Computed values

r²SCAN predicts that rhombohedral LiSc2SbO6 in R3 has an energy above hull of 42 meV/atom, a cohesive energy of 5.74 eV/atom, a density of 4.52 g/cm³ and a formation energy with spin-orbit coupling of -2.810 eV/atom. r²SCAN predicts that orthorhombic La2TaON3 in Immm has an energy above hull of 88 meV/atom, a cohesive energy of 6.74 eV/atom, a density of 8.25 g/cm³ and a formation energy with spin-orbit coupling of -2.023 eV/atom. r²SCAN predicts that cubic (NH4)2NaAlF6 in Fm-3m has an energy above hull of 0.0 meV/atom, a cohesive energy of 3.97 eV/atom and a density of 2.27 g/cm³. r2SCAN+rVV10 gives orthorhombic MgMnSe2 in Pna21 an energy above hull of 28 meV/atom, a cohesive energy of 3.84 eV/atom and a density of 3.88 g/cm³. r2SCAN+rVV10 gives rhombohedral AgCrTe2 in R3m an energy above hull of 39 meV/atom, a cohesive energy of 3.26 eV/atom, a density of 6.67 g/cm³ and a formation energy with spin-orbit coupling of -0.272 eV/atom. r2SCAN+rVV10 predicts that orthorhombic PbS2 in Pnnm has an energy above hull of 109 meV/atom, a cohesive energy of 3.42 eV/atom, a density of 5.46 g/cm³ and a formation energy with spin-orbit coupling of -0.263 eV/atom. r²SCAN predicts that orthorhombic Li7B18Cl in Amm2 has an energy above hull of 0.0 meV/atom, a cohesive energy of 5.18 eV/atom and a density of 1.88 g/cm³. r2SCAN+U predicts that CaCoNpO6 in P-31c has an energy above hull of 83 meV/atom, a density of 6.20 g/cm³ and a formation energy with spin-orbit coupling of -2.537 eV/atom.